Task: estimate the WC result for the (010) surface of Au2CoPdSn4 (space group C2/m) (film 10.3 angstroms in thickness).
Answer: E_vac − E_F 4.45 eV

Task: estimate the r2SCAN result for YCu3Rh4O12 (space group Im-3).
Answer: distance to the convex hull 26 meV/atom, cohesive energy of the solid 4.83 eV/atom and ρ 7.23 g cm⁻³

Q: What does r2SCAN give for CrNiRu3 (space group P21/m)?
A: The Fermi-level density of states is 0.68 per eV per atom.

Task: estimate the r2SCAN with spin–orbit coupling result for AlB2-type B2Mg (space group P6/mmm) (remark: The undoped crystal's own electrons and holes change the coefficient by 10 μV/K or more up to 10²¹ per cm³ at 300 K, up to 10²¹ at 600 K and up to 10²¹ at 900 K, and the second set's often at heavier doping and lower temperature too. Those values hang on the overlap, and on giving electrons and holes the same relaxation time. r2SCAN can close a real gap. HSE06 gives these bands no gap).
Answer: undoped Seebeck coefficient at 300 K 3 uV/K, undoped Seebeck coefficient at 600 K 5 uV/K and undoped Seebeck coefficient at 900 K 8 uV/K